Calculated properties

r2SCAN predicts that TiTa6Fe6 in R-3m has a theoretical density of 12.88 g cm⁻³, an energy relative to competing phases of 3 meV per atom, a crystal binding energy relative to isolated atoms of 6.29 eV/atom and an electronic DOS g(E_F) of 0.73 per eV per atom.